formula	symmetry	case	functional	remark	result
C13H9BrF3N	P21/m	-	r²SCAN with spin–orbit coupling	-	SOC-induced valence-band spin splitting 0.00 meV; valence-band linear Rashba/Dresselhaus spin-splitting coefficient 0.00 eV Å; spin splitting Δ_CB 0.00 meV; spin-splitting coefficient α_CB 0.00 eV Å
AlC3Nb4	P63/mmc	dilute solid solution of titanium	r²SCAN	it replaces Nb	solution enthalpy at the solid solubility limit -0.26 eV; volume change -2.8 Å³ per solute atom
LaNiRh4Sn2	R-3m	-	r²SCAN	-	unsigned on-site spin magnetic moment (Ni, w/ SOC) 0.88 μ_B
FrHgLiPo2	Cmme	-	r²SCAN+rVV10	-	energy above hull (E_hull) 0.0 meV atom⁻¹; theoretical density 7.31 g/cm3; ΔH_f (incl. SOC) -0.665 eV atom⁻¹
LaFeGeSi	P21/m	-	r²SCAN	-	bulk modulus B 88 GPa
MgV6P4	P-6m2	-	r²SCAN with spin–orbit coupling	-	anisotropy constant K 0.081 MJ/m³; magnetocrystalline anisotropy energy 0.013 meV per magnetic atom; spin contribution to the magnetization 0.13 T
BMgSc	P-3m1	-	r²SCAN	-	free-carrier plasma energy without interband screening 4.27 eV; minimum unscreened plasma energy over polarizations 2.90 eV; lowest plasmon excitation energy 15.44 eV; Q_LSP (−ε′/ε″) at 633 nm 0.60; solar absorptance at zero transmittance 31 %; light transmittance τ_v of a 10 nm layer 30 %
Al13.6Hf10.5Nb9.8O66 glass	-	-	r²SCAN+rVV10	a learned potential made the glass	minimum thermal conductivity at 300 K (Cahill-Pohl model) 1.0 W/(m·K); Cahill-Pohl minimum thermal conductivity at high temperature 1.2 W/(m·K); speed of sound (longitudinal) 5.44 km s⁻¹; shear wave velocity 2.88 km s⁻¹
BaSbTe3	P212121	-	r²SCAN+rVV10	-	bulk modulus B 28 GPa
Ruddlesden-Popper Fe2O6Sr3	-	(001) surface plane	RPBE	-	RPBE ΔE_ads(*H) -0.24 eV
CuInMg2S4	I-42m	T = 300 K	r²SCAN	-	a-axis κ_ph within one 100 nm crystallite 4.7 W/(m·K); lattice thermal conductivity along the b axis within a single 100 nm grain 4.7 W/(m·K); intragrain lattice thermal conductivity along c for a grain size of 100 nm 2.8 W/(m·K)
Cu2HgSe2SnTe2	Fmm2	-	PET-OMat-S (machine-learned potential)	-	bulk modulus B 47 GPa